Calculated properties

crystal & space group & system & theory & remark & result \\
\hline
Mg4Pt2AgAu & R-3m & - & r²SCAN & - & platinum 5d density of states at the Fermi energy per eV per platinum atom 0.21; silver 4d density of states at the Fermi energy per eV per silver atom 0.036; gold 5d density of states at the Fermi energy per eV per gold atom 0.055 \\
ZnSrF4 & C2/c & Lu-on-Sr substitution (LuSr), 1 out of 4 & LDA & doubtful & M_tot per cell 0.000 μ_B; maximum local spin moment 0.000 μ_B \\